Calculated properties

Formula & Symmetry & Theory & Result \\
\hline
Cs2KMn(CN)6 & P21/c & r²SCAN & number of electrons in occupied 5p states per Cs atom 6.0; Cs 5p-band center vs. VBM (occupied states) -7.77 eV; number of electrons in occupied 3p states per K atom 6.0; K 3p-band center vs. VBM (occupied states) -12.30 eV; number of electrons in occupied 3d states per Mn atom 5.5; Mn 3d-band center vs. VBM (occupied states) -3.04 eV \\
Y$_3$Mg$_2$Pt$_3$ & P6$_3$/mcm, No. 193 & r²SCAN & number of electrons in occupied 4d states per Y atom 2.1; occupied Y 4d band centre relative to E$_F$ -2.54 eV; number of electrons in occupied 5d states per Pt atom 9.1; occupied Pt 5d band centre relative to E$_F$ -3.49 eV \\
CaGa2Se4 & Fddd & r²SCAN & number of electrons in occupied 4s states per Ga atom 1.0; Ga 4s-band center vs. VBM (occupied states) -6.76 eV; number of electrons in occupied 4p states per Ga atom 1.7; number of electrons in occupied 4p states per Se atom 4.7; Se 4p-band center vs. VBM (occupied states) -1.97 eV \\
CoAl2Cr3S8 & R3m & r²SCAN & number of electrons in occupied 3d states per Co atom 7.7; Co 3d-band center vs. VBM (occupied states) -1.75 eV; number of electrons in occupied 3p states per Al atom 1.6; number of electrons in occupied 3d states per Cr atom 4.7; Cr 3d-band center vs. VBM (occupied states) -2.95 eV; number of electrons in occupied 3p states per S atom 4.7 \\
OsOF$_4$ & P2$_1$2$_1$2$_1$, No. 19 & r²SCAN+rVV10 & number of electrons in occupied 5d states per Os atom 4.9; Os 5d-band center vs. VBM (occupied states) -5.42 eV; number of electrons in occupied 2p states per O atom 4.3; O 2p-band center vs. VBM (occupied states) -5.02 eV; number of electrons in occupied 2p states per F atom 5.5; F 2p-band center vs. VBM (occupied states) -4.69 eV \\
Cs3Ba2UTe6 & C2/m & r²SCAN+rVV10 & number of electrons in occupied 5p states per Cs atom 6.0; Cs 5p-band center vs. VBM (occupied states) -8.23 eV; number of electrons in occupied 5p states per Ba atom 6.0; Ba 5p-band center vs. VBM (occupied states) -12.53 eV; number of electrons in occupied 6d states per U atom 2.6; number of electrons in occupied 5f states per U atom 2.9 \\
Ca$_2$Mg$_3$In$_5$ & Ibam, No. 72 & r²SCAN & number of electrons in occupied 5s states per In atom 1.3; occupied In 5s band centre relative to E$_F$ -5.60 eV; number of electrons in occupied 5p states per In atom 2.9; occupied In 5p band centre relative to E$_F$ -2.32 eV \\
PbMn$_7$O$_{12}$ & Im$\bar{3}$, No. 204 & r²SCAN+U & number of electrons in occupied 6s states per Pb atom 1.9; occupied Pb 6s band centre relative to E$_F$ -6.02 eV; number of electrons in occupied 6p states per Pb atom 0.9; occupied Pb 6p band centre relative to E$_F$ -4.58 eV; number of electrons in occupied 3d states per Mn atom 4.9; occupied Mn 3d band centre relative to E$_F$ -4.53 eV \\